compound  symmetry  functional  remark  ΔE_mix vs. Fm-3m Li2O and Fm-3m Li2S [meV atom⁻¹]
Li4SO  P4/mmm  DFT-LDA  doubtful: it includes the strain energy of another functional's geometry  124.5